rutile iridium oxide, P as a dilute alloying solute
functional: DFT (r2SCAN)
remark: it replaces Ir; with a chemical potential of -0.65 eV for the replaced atom
heat of solution from its element: -2.39 eV